r2SCAN+rVV10 predicts that trigonal Sc₆Cs₂S₉ in P3̄1m has a modulus of rigidity of 31 GPa and a Young's modulus E of 78 GPa. r2SCAN+U gives rhombohedral AuFeF₆ in R3̄ a modulus of rigidity of 22.9 GPa, a Young's modulus E of 52.6 GPa, a Poisson ratio of 0.15, a theoretical density of 5.66 g/cm3, a bulk modulus B of 20.8 GPa and a universal anisotropy factor AU of 5.6. r2SCAN gives CaAgAs in Pnma a modulus of rigidity of 38.8 GPa, a Young's modulus E of 97.3 GPa, a Poisson ratio of 0.25, a theoretical density of 5.75 g/cm3, a bulk modulus B of 65.8 GPa and a universal anisotropy factor AU of 0.06. PBEsol predicts that cubic TlPd₂Fe₆LaSb₂₄ in Fd3̄ has a modulus of rigidity of 61 GPa and a Young's modulus E of 152 GPa. r2SCAN gives orthorhombic Cu₃La in Pnma a modulus of rigidity of 22 GPa and a Young's modulus E of 62 GPa. r2SCAN gives TiZn2Al5 in C2/m a modulus of rigidity of 45.0 GPa, a Young's modulus E of 114 GPa, a Poisson ratio of 0.27, a theoretical density of 4.11 g/cm3, a bulk modulus B of 75.1 GPa and a universal anisotropy factor AU of 3.0. r2SCAN gives orthorhombic ZrSc₂O₅ in Pnma a modulus of rigidity of 47 GPa and a Young's modulus E of 124 GPa. r2SCAN+rVV10 gives orthorhombic ZnMg₂S₃ in Cmc2₁ a modulus of rigidity of 24 GPa and a Young's modulus E of 63 GPa.